First-principles data

At the r2SCAN level, Na4ScNp3N8 in C2/m shows a degree of transport spin polarisation of 100 %.
At the r²SCAN+rVV10 level, Ag3Cl3F in Cmcm shows a degree of transport spin polarisation of -19 %.
According to r2SCAN, CePt2Sn2 in P4/nmm has a degree of transport spin polarisation of -4 %.